## YCo3C in Pm-3m
DFT (r2SCAN) results
cell volume (Z = 1): 61.80 Å³